- V7O13 (P-1): r2SCAN magnetic moment 9.0 μB/formula unit
- TaW7Si16 (I4/mmm): r2SCAN net magnetic moment 0.00 μB/formula unit
- Tl4MnS3 (P3m1): r2SCAN total spin moment per formula unit 0.00 μB
- Mo3Al2Si4 (C222): r2SCAN magnetic moment 0.00 μB/formula unit
- KMnPtF5 (Imma): r2SCAN net moment 0.00 μB/formula unit
- PuCI (C2/m): r²SCAN+rVV10 total spin moment 0.00 μB/formula unit
- KPuBr5 (C2/c): r²SCAN+rVV10 total magnetic moment per formula unit 0.00 μB
- Lu3IrAg2Al3 (P-62m): r2SCAN total spin moment per formula unit 0.00 μB